formula, space group, functional, field gradient Vzz (Mn) [×10²¹ V/m²], field gradient's asymmetry (Mn), quadrupole coupling size (Mn) [MHz], highest NQR line (Mn) [MHz]
monoclinic KAgMnCl₄, "P2₁/m, No. 11", r²SCAN+U+rVV10, 2.94, 0.62, 23.4, 6.61